Simulation summary

compound  symmetry  case  method  remark  result
CaIr$_2$Al$_4$  Pnma  -  DFT (r2SCAN)  -  DOS at E$_F$ with SOC 0.48 per eV per atom; cohesive energy including spin-orbit coupling 4.90 eV/atom
SrCa2NP  P4/mmm  -  hybrid DFT (HSE06)  -  cell volume per atom 22.4 Å³/atom
Pb3GeO5  P21  -  DFT (r2SCAN)  without LO-TO splitting  ω$_{max}$(Γ) 759 cm-1
ScNbCo$_2$Bi$_2$  Pmn2$_1$  -  r2SCAN + SOC  The undoped crystal's own electrons and holes change the coefficient by 10 μV/K or more up to 10¹⁹ per cm³ at 900 K, and the second set's often at heavier doping and lower temperature too. Those values hang on the gap, and on giving electrons and holes the same relaxation time. HSE06 gives these bands a gap of 1.01 eV  thermopower of the undoped material at 600 K assuming DOS-proportional scattering 406 μV/K; thermopower of the undoped material at 900 K assuming DOS-proportional scattering 181 μV/K
K2B4O5(OH)4·H2O  P-1  -  DFT (r2SCAN)  -  bulk modulus 34 GPa
MoO(SO4)  P-1  (01-1) surface, ending in S over O  r2SCAN+U  -  E$_{CBM}$ − E$_{SS}$ (lowest unoccupied surface state) 0.55 eV; average surface stress (f$_{xx}$ + f$_{yy}$)/2 (positive in tension) 1.5 N/m
MgMn2S4  P2/m  -  DFT (r2SCAN)  -  electron density-of-states effective mass 6.8 mₑ; effective DOS N$_c$ (T = 300 K) 4.4e+20 cm⁻³; ΔE to next CB (same spin) 0.44 eV; hole effective mass m$_p$* 1.2 mₑ; m*$_{DOS}$,h 3.8 mₑ; N$_V$ (300 K) 1.9e+20 cm⁻³
ZnSnAsP  I2$_1$2$_1$2$_1$  lithium replacing zinc (LiZn)  r2SCAN with HSE06 band edges  -  transition level ε(-1/0) measured from the VBM 0.02 eV; transition level ε(-1/0) measured down from the CBM 1.12 eV